Within HSE06, tetragonal Co$_{2}$IrSi$_{3}$ [P4/mmm, #123] (lattice parameters set to Ru$_{2}$IrSi$_{3}$ values) is found to have a lowest optical phonon at the zone centre (negative if imaginary) of 58.12 cm⁻¹.